First-principles data

We ran r2SCAN meta-GGA on Zr3MgN4 (space group #139) and found that its R(450 nm) is 16 %, its R(550 nm) is 58 %, its R(633 nm) is 72 % and its R(650 nm) is 73 %.
When Zn2Hg3S5 (space group #119) (uniaxial strain ε = -0.5% along [001]) is calculated with DFT (PBEsol), the calculated E_gap is 0.23 eV.